{"compound": "trigonal YAlWO₆", "space_group": "P3̄1c, trigonal", "method": "r2SCAN", "theoretical energy band gap [eV]": 3.55}
{"compound": "rhombohedral ordered Cd₀.₅Hg₀.₂₅Zn₀.₂₅S", "space_group": "R3m, rhombohedral", "system": "uniaxially strained by +1% along [11̄00]", "method": "HLE17", "theoretical energy band gap [eV]": 1.52}